compound & symmetry & case & functional & κ$_C$/(κ$_P$ + κ$_C$) at room temperature (phonon BTE, ML potential) [%] & fractional four-phonon scattering rate Γ$_4$/Γ$_{tot}$ of heat-carrying phonons at room temperature from the Boltzmann transport equation (BTE) using an ML interatomic potential [%] & cutoff MFP giving half of the total lattice thermal conductivity at room temperature by the BTE with a machine-learned force field [nm] \\
\hline
LaCuSe$_2$ & P2$_1$/c, no. 14 & temperature: 300 & Boltzmann equation in PET-MAD, on a structure that the potential relaxed and DFT didn't & 13 & 9 & 24.9 \\